First-principles data

Ag2InBS4 in I-4; r2SCAN+rVV10; ρ: 4.89 g/cm³; energy relative to competing phases: 13 meV atom⁻¹; cohesive energy (E_coh): 3.89 eV per atom
scandium cobalt boride (ScCoB2) in Cmcm; PBEsol; ρ: 5.29 g/cm³; energy relative to competing phases: 47 meV atom⁻¹; total DOS at the Fermi energy: 0.59 per eV per atom
Fe4Pd5 in I4/mmm; r2SCAN; ρ: 9.99 g/cm³; energy relative to competing phases: 41 meV atom⁻¹; cohesive energy (E_coh): 4.44 eV per atom; total DOS at the Fermi energy: 0.86 per eV per atom
Mn3Fe4(PO4)6 in P-1; r2SCAN+U; ρ: 3.77 g/cm³
Zr-Al-Ni metallic glass (23 at.% Al and 17 at.% Ni, balance Zr); r2SCAN (remark: a learned potential made the glass); mass density: 6.108 g/cm³; average coordination number Z: 12.123; mean bond length ⟨d⟩: 3.006 Å; formation energy per atom (E_form): -0.265 eV per atom
magnesium nickel hydride (MgNi2H3) in Cmce; r2SCANh; ρ: 5.34 g/cm³; energy relative to competing phases: -29 meV atom⁻¹
Ca2Ni2Rh in Immm; r2SCAN; ρ: 5.44 g/cm³; energy relative to competing phases: 29 meV atom⁻¹; cohesive energy (E_coh): 4.02 eV per atom; total DOS at the Fermi energy: 0.42 per eV per atom
a-ITO (In:Sn = 88:12); r2SCAN+rVV10 (remark: a learned potential made the glass); mass density: 6.798 g/cm³; E: 108.484 GPa; mean coordination of the cations: 5.655; mean bond length ⟨d⟩: 2.148 Å; formation energy per atom (E_form): -1.778 eV per atom
amorphous indium aluminum zinc oxide (In0.71Al0.22Zn0.07O1.465); r2SCAN+rVV10 (remark: a learned potential made the glass); mass density: 6.16 g/cm³
amorphous zirconium titanium niobium oxide (Zr0.43Ti0.38Nb0.19O2.095); r2SCAN+rVV10 (remark: a learned potential made the glass); mass density: 4.76 g/cm³
tantalum germanide (Ta3Ge) in I-4; r2SCAN; ρ: 14.79 g/cm³; energy relative to competing phases: 19 meV atom⁻¹; cohesive energy (E_coh): 7.25 eV per atom; total DOS at the Fermi energy: 0.61 per eV per atom [expt.: density = 14.83 g/cm³ (Fe3P type, X-ray density, X-ray powder diffraction)]
K2Ba2SCl4 in Pmm2; r2SCAN; ρ: 3.06 g/cm³; energy relative to competing phases: 53 meV atom⁻¹; cohesive energy (E_coh): 4.01 eV per atom